Calculated properties

We ran GGA-PBEsol on Cu3Ni4Fe (P4/mmm) and found that its conventional cell volume (8 atoms) is 86.42 Å³ and its volume per atom is 10.80 Å³.

We ran r2SCAN meta-GGA on Nb8Mn (I4/mmm) and found that its conventional cell volume (Z = 2) is 315.7 Å³ and its volume per atom is 17.54 Å³.

When SnCu2S3 (Cc) is calculated with r2SCAN meta-GGA, the conventional cell volume (Z = 4) is 480.0 Å³ and the volume per atom is 20.00 Å³.

We ran r2SCAN+rVV10 on MnCs2F5 (P4/mmm) and found that its conventional cell volume is 167.4 Å³, its number of atoms in the cell is 8 and its volume per atom is 20.92 Å³.

When Mn2VTa (Cmmm) is calculated with SG4, the conventional cell volume is 102.0 Å³ and the number of atoms in the cell is 8.

When Mg4SSeTe2 (P3m1) is calculated with GGA-PBE, the conventional cell volume is 235.3 Å³ and the number of formula units Z is 1.

We ran GGA-PBEsol on PtMo2HfS8 (C2/m) and found that its conventional cell volume (Z = 2) is 461.0 Å³.

When VTeSe (R3m) is calculated with r2SCAN+rVV10, the conventional cell volume (hexagonal axes) is 207.0 Å³ and the number of atoms in the cell is 9.

We ran revTPSS on RbNiO6I (P312) and found that its conventional cell volume (9 atoms) is 140.6 Å³.

We ran r2SCAN meta-GGA on AuSb (I4/mmm) and found that its conventional cell volume is 189.0 Å³ and its number of atoms in the cell is 8.

We ran rev-vdW-DF2 on AsTeCl (P6_3mc) and found that its conventional cell volume (6 atoms) is 162.1 Å³.

When alpha-SnBaP2O8 is calculated with r2SCAN meta-GGA, the conventional cell volume is 340.9 Å³ and the number of atoms in the cell is 24.

We ran GGA-PBEsol on V2ScYO8 (I-4) and found that its conventional cell volume (24 atoms) is 262.7 Å³ and its volume per atom is 10.95 Å³.

When VHf2ScC4 (P2/m) is calculated with BEEF-vdW, the conventional cell volume is 92.78 Å³ and the number of formula units Z is 1.

When MoZr5N6 (P-6m2) is calculated with AM05, the conventional cell volume is 137.2 Å³ and the number of formula units Z is 1.

When B2 NiAl (Pm-3m) is calculated with r2SCAN meta-GGA, the conventional cell volume is 23.46 Å³ and the number of formula units Z is 1.

We ran r2SCAN+U on CuCrV4O12 (C2) and found that its conventional cell volume is 470.9 Å³ and its number of atoms in the cell is 36.

We ran r2SCAN+rVV10 on LiBePdBr5 (Pm) and found that its conventional cell volume is 225.0 Å³, its number of atoms in the cell is 8 and its volume per atom is 28.13 Å³.

We ran r2SCAN meta-GGA on γ-Ca2SiO4 (Pnma) and found that its conventional cell volume is 383.9 Å³, its number of atoms in the cell is 28 and its volume per atom is 13.71 Å³.

When PdSe2 (P63/mmc) is calculated with r2SCAN+rVV10, the conventional cell volume (Z = 2) is 125.8 Å³.

When C2HgN2Se2 (C2/m) is calculated with r2SCAN+D4, the conventional cell volume is 300.9 Å³ and the number of atoms in the cell is 14.

When Rh2TiNb3 (P4mm) is calculated with r2SCAN meta-GGA, the conventional cell volume (6 atoms) is 98.25 Å³.

When RuNb3 (Pm-3n) is calculated with PET-MAD-S 1.6 (machine-learned potential), the conventional cell volume (8 atoms) is 135.8 Å³ and the volume per atom is 16.98 Å³.

When In8BeSr3I32 (Cm) is calculated with optB86b-vdW, the conventional cell volume (88 atoms) is 3840 Å³.

We ran GGA-PBE on LiRh6BP3 (P-6m2) and found that its conventional cell volume (Z = 1) is 145.4 Å³.

When Ru2B3 (P6_3/mmc) is calculated with GGA-PBE, the conventional cell volume (Z = 2) is 94.40 Å³.

When NbTa2N3 (P-62m) is calculated with GGA-PBE, the conventional cell volume is 69.10 Å³, the number of formula units Z is 1 and the volume per atom is 11.52 Å³.

When CsHSeO4 (P2_1/c) is calculated with r2SCAN+rVV10, the conventional cell volume (Z = 4) is 469.6 Å³ and the volume per atom is 16.77 Å³.

When rock-salt ScSe (Fm-3m) is calculated with SevenNet-l3i5 (machine-learned potential), the conventional cell volume (8 atoms) is 164.6 Å³.

We ran GGA-PBEsol on CaKI2Br (P1) and found that its conventional cell volume (10 atoms) is 407.9 Å³ and its volume per atom is 40.79 Å³.

When DyCa2S3 (P-3m1) is calculated with HSE06 hybrid DFT, the conventional cell volume is 140.8 Å³ and the number of atoms in the cell is 6.

We ran r2SCAN meta-GGA on SnNi2LaSb (P4/nmm) and found that its conventional cell volume is 204.2 Å³ and its number of atoms in the cell is 10.